Simulation summary

Within PBEsol+DMFT, Ti3Bi2 (space group R-3m) is found to have an electronic heat capacity coefficient γ of 8.750 mJ/(mol K²).